Calculations on the Mössbauer hyperfine parameters of 99Ru in TaNb<sub>5</sub>Ru<sub>6</sub> [Immm] with r²SCAN yield a mean isomer shift δ with respect to metallic ruthenium of 0.03 mm/s.